Computed values

* amorphous Ga$_{0.7}$Al$_{0.3}$O$_{1.5}$/4H-SiC: r2SCAN with hybrid band edges (remark: a learned potential made the glass; this method failed a lab check: barrier for electrons) electron barrier -0.506 eV
* ZrSiTe/single-layer WSi$_2$N$_4$ contact: r2SCAN+rVV10 with HSE06 band edges (remark: this method failed a lab check: a barrier's change between two contacts, against spectra) electron barrier 1.87 eV, hole barrier 0.824 eV
* Pnma Ni$_2$Si(001) on a Cc Cu$_2$SiS$_3$(010) substrate: r2SCAN+rVV10 with HSE06 band edges (remark: this method failed a lab check: a barrier's change between two metals on one substrate) electron barrier 1.66 eV, hole barrier 0.84 eV
* Pm$\bar{3}$m ThTe(100) on an Imma Zn$_2$SnO$_4$(001) [spinel (100)] substrate: r2SCAN+rVV10 with HSE06 band edges (remark: this method failed a lab check: a barrier's change between two metals on one substrate) electron barrier -0.21 eV, hole barrier 3.02 eV
* P$\bar{3}$m1 TiTe$_2$(0001) on a P$\bar{4}$m2 InGaSb$_2$(100) [zincblende (110)] substrate: r2SCAN+rVV10 with HSE06 band edges (remark: this method failed a lab check: a barrier's change between two metals on one substrate) electron barrier 0.28 eV, hole barrier -0.16 eV
* Im$\bar{3}$m Ta(110) on a R$\bar{3}$c Cr$_2$O$_3$(01$\bar{1}$2) substrate: r2SCAN+rVV10 with HSE06 band edges (remark: this method failed a lab check: a barrier's change between two metals on one substrate) electron barrier 1.62 eV, hole barrier 2.92 eV
* I4/mcm Ta$_2$Ni(211) on a Cm AlGa$_3$N$_4$(010) [wurtzite (11-20)] substrate: r2SCAN+rVV10 with HSE06 band edges (remark: this method failed a lab check: a barrier's change between two metals on one substrate) electron barrier 1.21 eV, hole barrier 2.52 eV
* Fm$\bar{3}$m LaH$_2$(110) on a Fd$\bar{3}$m Lu$_2$Sn$_2$O$_7$(110) substrate: r2SCAN+rVV10 with HSE06 band edges (remark: this method failed a lab check: a barrier's change between two metals on one substrate) electron barrier 0.70 eV, hole barrier 3.75 eV
* Rh(111) on an Al$_2$SiO$_5$(101) substrate: r2SCAN+rVV10 with HSE06 band edges electron barrier 3.20 eV
* BePd–4H-SiC(0001) interface: r2SCAN with HSE06 band edges (remark: this method failed its lab check) electron barrier 1.64 eV, hole barrier 1.49 eV
* P6$_3$/mmc La(0001) on an I$\bar{4}$2d MgSiAs$_2$(110) substrate: r2SCAN+rVV10 with HSE06 band edges (remark: this method failed a lab check: a barrier's change between two metals on one substrate) electron barrier 0.58 eV, hole barrier 1.17 eV
* Ti$_5$Si$_3$–Si(001) interface, with segregated H: r2SCAN with HSE06 band edges (remark: this method failed its lab check) electron barrier 0.29 eV, hole barrier 0.82 eV
* Pm$\bar{3}$m TmAu(110) on a Cmcm InBr(010) substrate: r2SCAN+rVV10 with HSE06 band edges (remark: this method failed a lab check: a barrier's change between two metals on one substrate; 4f levels left out) electron barrier 0.36 eV, hole barrier 0.94 eV
* P2$_1$/m Nb$_2$Se$_3$(10$\bar{1}$) on an Ia$\bar{3}$d Gd$_3$Ga$_5$O$_{12}$(110) substrate: r2SCAN+rVV10 with HSE06 band edges (remark: this method failed a lab check: a barrier's change between two metals on one substrate; 4f levels left out) electron barrier 2.09 eV, hole barrier 3.11 eV
* C2/m Ni$_3$Sn$_4$(001) on a Pn$\bar{3}$m SiC$_2$N$_4$(100) substrate, coincidence cell 2: r2SCAN+rVV10 with HSE06 band edges (remark: this method failed a lab check: a barrier's change between two metals on one substrate) electron barrier 3.64 eV, hole barrier 1.93 eV
* Pt(111) on a Li$_3$PO$_4$(010) substrate: r2SCAN+rVV10 with HSE06 band edges electron barrier 5.05 eV